Simulation summary

compound & space group & theory & remark & total magnetic moment [μB/formula unit] \\
\hline
Pb3Sb8 & R-3m & r2SCAN+rVV10 & - & 0.00 \\
InAsSe & Pnma & r2SCAN+rVV10 & - & 0.00 \\
CuMg2GaSe4 & Pmn2_1 & r2SCAN+rVV10 & - & 0.00 \\
Hf2B2N & R-3m & r2SCAN & - & 0.00 \\
Sc2WN4 & Pnma & r2SCAN+rVV10 & - & 0.00 \\
BaNiF6 & R-3m & r2SCAN+U & - & 0.00 \\
Ni8N & Fm-3m & rMS-RPBEl & - & 3.22 \\
ScCu2Si2 & I4/mmm & BEEF-vdW & - & 0.00 \\
Cd2InAlS4 & I-42m & HSE06 & - & 0.00 \\
KCd(NO2)3 & R3 & r2SCAN & - & 0.00 \\
Ca2TiRuO6 & I4/m & r2SCAN & another spin order may be lower & 2.0 \\
CdZnGeSiN4 & I-4 & r2SCAN & - & 0.00 \\